Simulation summary

crystal; space group; case; method; remark; result
a-Hf₀.₆Ti₀.₄O₁.₄₅N₀.₃₆–GaN interface; -; -; r2SCAN with hybrid band edges; a learned potential made the glass; VBO (hole barrier) 0.17 eV
CdHg3Te4; P-43m; -; DFT-PBEsol; -; "maximum phonon frequency at Γ (simulation cell) 144.1 1/cm; enthalpy of mixing ΔH_mix from the F-43m end members CdTe and HgTe 3.279 meV/atom"
MoₓW₁₋ₓO₃ (x = 0.75); P2₁/c; randomly substituted solid solution; DFT-HSE06; -; "calculated E_g^SOC 2.75 eV; calculated bandgap bowing coefficient b 0.32 eV; band gap bowing with SOC 0.37 eV"
PtNi₅Ti₂; Pbam; -; DFT-r2SCAN; -; "real permittivity ε′ at 633 nm 2.7; ε_2 at 633 nm 52"
GaY₃O; Cmcm; -; DFT-r2SCAN; -; "modulus of the oxygen nuclear quadrupole coupling e²Qq/h 0.710 MHz; highest ν_NQR(O) 0.212 MHz"
VMo2CrN4; P3m1; (11-20) surface, 5.5 Å film; DFT-r2SCAN; -; calculated band gap E_g 0.00 eV
Bi6O8S; R-3; holes; HSE06 + spin-orbit coupling; -; "Seebeck coefficient at 600 K and a carrier concentration of 1e+18 cm⁻³ 757 μV K⁻¹; Seebeck coefficient at 600 K and a carrier concentration of 1e+19 cm⁻³ 559 μV K⁻¹; Seebeck coefficient at 600 K and a carrier concentration of 1e+20 cm⁻³ 362 μV K⁻¹; Seebeck coefficient at 600 K and a carrier concentration of 1e+21 cm⁻³ 169 μV K⁻¹"
Bi₂SrBa₂; Cmc2₁; conduction electrons; r2SCAN + spin-orbit coupling; The undoped crystal's own electrons and holes change the coefficient by 10 μV/K or more up to 10¹⁸ per cm³ at 900 K, and the second set's often at heavier doping and lower temperature too. Those values hang on the gap, and on giving electrons and holes the same relaxation time. r2SCAN usually makes a gap too narrow. HSE06 gives these bands a gap of 0.88 eV; "Seebeck coefficient at 600 K and a carrier concentration of 1e+18 cm⁻³ -473 μV K⁻¹; Seebeck coefficient at 600 K and a carrier concentration of 1e+19 cm⁻³ -280 μV K⁻¹; Seebeck coefficient at 600 K and a carrier concentration of 1e+20 cm⁻³ -118 μV K⁻¹; Seebeck coefficient at 600 K and a carrier concentration of 1e+21 cm⁻³ -55 μV K⁻¹"